r²SCAN+rVV10 run on film of cubic ScAs (100) on β-ThCl4 (001), fit 2 (remark: this method failed a lab check: work of separation) finished: work of separation per unit area = 0.504 J/m2
r²SCAN+rVV10 run on Pm-3m RuAl(110) on Imma SiB3(010) (remark: this method failed a lab check: work of separation) finished: work of separation per unit area = 4.15 J/m2
r²SCAN+rVV10 run on P63/mmc Co(0001) on R-3c Ga2O3(0001) (remark: this method failed a lab check: work of separation) finished: work of separation per unit area = 1.40 J/m2
r²SCAN+rVV10 run on film of orthorhombic LaGaO3 (100) on cubic BP (110) finished: work of separation per unit area = 2.11 J/m2, minimum atom–atom distance between film and substrate = 1.46 Å, interface dipole barrier = -1.58 eV
r²SCAN+rVV10 run on film of orthorhombic Nb3B4 (001) on tetragonal Mo5Si3 (101) finished: work of separation per unit area = 5.01 J/m2, minimum atom–atom distance between film and substrate = 2.41 Å, contact potential difference Φ(Nb3B4) − Φ(Mo5Si3) = -0.434 eV
r²SCAN+rVV10 run on Fm-3m ErAs(100) on Fm-3m Co2FeGa(110), fit 2 finished: work of separation per unit area = 1.97 J/m2, minimum atom–atom distance between film and substrate = 2.40 Å, contact potential difference Φ(ErAs) − Φ(Co2FeGa) = -0.632 eV
r²SCAN+rVV10 run on film of tetragonal Ti5Te4 (100) on pyrite-type RuTe2 (110) (remark: this method failed a lab check: work of separation) finished: work of separation per unit area = 1.08 J/m2
r²SCAN+rVV10 run on film of hexagonal Pt2Si3 (0001) on tetragonal ZnSnP2 (110) (remark: this method failed a lab check: work of separation) finished: work of separation per unit area = 1.46 J/m2
r²SCAN+rVV10 run on film of hexagonal NdGa2 (10-12) on cubic GaSb (100) (remark: this method failed a lab check: work of separation) finished: work of separation per unit area = 2.00 J/m2
r²SCAN+rVV10 run on film of bcc Mo (110) on cubic ZrIr3 (110) finished: work of separation per unit area = 5.71 J/m2, minimum atom–atom distance between film and substrate = 2.50 Å, contact potential difference Φ(Mo) − Φ(ZrIr3) = -0.168 eV
r²SCAN+rVV10 run on P63/m Ba4Ta2O9(10-10) on F-43m BeS(110) finished: work of separation per unit area = 0.16 J/m2, minimum atom–atom distance between film and substrate = 3.07 Å, interface dipole barrier = -0.15 eV
r²SCAN+rVV10 run on film of tetragonal AgTaF6 (001) on orthorhombic CsCuO (100) finished: work of separation per unit area = 0.827 J/m2, minimum atom–atom distance between film and substrate = 2.16 Å, interface dipole barrier = 0.982 eV
r²SCAN+rVV10 run on film of bcc Li (100) on orthorhombic Mo2C (111) finished: work of separation per unit area = 2.44 J/m2, minimum atom–atom distance between film and substrate = 2.03 Å, contact potential difference Φ(Li) − Φ(Mo2C) = -1.11 eV
r²SCAN+rVV10 run on film of monoclinic Ca3V2O8 (201) on tetragonal CuInS2 (103) finished: work of separation per unit area = 1.12 J/m2, minimum atom–atom distance between film and substrate = 2.17 Å, interface dipole barrier = -1.13 eV
r²SCAN+rVV10 run on film of hexagonal BN (0001) on cubic NbRuSb (110) finished: work of separation per unit area = 0.53 J/m2, minimum atom–atom distance between film and substrate = 2.39 Å, interface dipole barrier = -0.71 eV
r²SCAN+rVV10 run on film of phase III KNO3 (11-20) on cubic PbTe (100) finished: work of separation per unit area = 0.269 J/m2, minimum atom–atom distance between film and substrate = 2.72 Å, interface dipole barrier = -0.411 eV
r²SCAN+rVV10 run on P21/c ZnAs2(010) on R-3m RbDyS2(10-14) finished: work of separation per unit area = 0.33 J/m2, minimum atom–atom distance between film and substrate = 3.08 Å, interface dipole barrier = 0.15 eV
r²SCAN+rVV10 run on film of tetragonal TaO2 (100) on hexagonal BN (0001) (remark: this method failed a lab check: work of separation) finished: work of separation per unit area = 0.255 J/m2
r²SCAN+rVV10 run on P4/mmm Ca3BN3(100) on P42/mnm MgH2(110) finished: work of separation per unit area = 0.982 J/m2, minimum atom–atom distance between film and substrate = 1.98 Å, interface dipole barrier = -1.01 eV
r²SCAN+rVV10 run on film of MoSi2-type TaNi2 (001) on hexagonal MoS2 (0001) (remark: this method failed a lab check: work of separation) finished: work of separation per unit area = 1.44 J/m2
r²SCAN+rVV10 run on P63/mmc Ti3AlC2(0001) on P4/nmm NdOCl(001) (remark: this method failed a lab check: work of separation) finished: work of separation per unit area = 1.25 J/m2
r²SCAN+rVV10 run on film of cubic InP (110) on orthorhombic Zn2SnO4 (010) [spinel (110)] finished: work of separation per unit area = 1.73 J/m2, minimum atom–atom distance between film and substrate = 2.13 Å, interface dipole barrier = 0.18 eV
r²SCAN+rVV10 run on film of cubic SrTl (111) on wurtzite-derived Zn2PN3 (100) (remark: this method failed a lab check: work of separation) finished: work of separation per unit area = 1.49 J/m2
r²SCAN+rVV10 run on film of tetragonal PrSF (001) on cubic SrN2O6 (100) finished: work of separation per unit area = 0.352 J/m2, minimum atom–atom distance between film and substrate = 2.60 Å, interface dipole barrier = -0.186 eV
r²SCAN+rVV10 run on film of monoclinic Ir4Si5 (100) on monoclinic NbTe2 (20-1) finished: work of separation per unit area = 1.13 J/m2, minimum atom–atom distance between film and substrate = 2.59 Å, contact potential difference Φ(Ir4Si5) − Φ(NbTe2) = -0.39 eV
r²SCAN+rVV10 run on film of cubic PdCu3 (100) on rhombohedral LaCuO2 (01-12) (remark: this method failed a lab check: work of separation) finished: work of separation per unit area = 1.31 J/m2
r²SCAN+rVV10 run on film of cubic TiW (100) [bcc (100)] on hexagonal MnBi (10-11) finished: work of separation per unit area = 3.07 J/m2, minimum atom–atom distance between film and substrate = 2.78 Å, contact potential difference Φ(TiW) − Φ(MnBi) = -0.609 eV
r²SCAN+rVV10 run on Pm-3m NiAl(110) on Pnma SnSe(100) (remark: this method failed a lab check: work of separation) finished: work of separation per unit area = 0.89 J/m2
r²SCAN+rVV10 run on film of fcc Pt (111) on cubic VH2 (111) finished: work of separation per unit area = 3.29 J/m2, minimum atom–atom distance between film and substrate = 1.84 Å, contact potential difference Φ(Pt) − Φ(VH2) = 1.24 eV
r²SCAN+rVV10 run on film of pyrite-type RuSe2 (100) on cubic PbSe (100) finished: work of separation per unit area = 1.00 J/m2, minimum atom–atom distance between film and substrate = 2.59 Å, interface dipole barrier = 0.984 eV
r²SCAN+rVV10 run on C2/m Ni3Sn4(001) on Fm-3m KH(100) (remark: this method failed a lab check: work of separation) finished: work of separation per unit area = 0.62 J/m2
r²SCAN+rVV10 run on V(110) on Al-ended Ti2AlN(0001) (211 MAX structure) finished: interface separation energy = 3.98 J/m2, work of adhesion (capped at twice the metal surface energy) = 3.98 J/m2, contact angle = 69 degrees, interfacial separation = 2.18 Å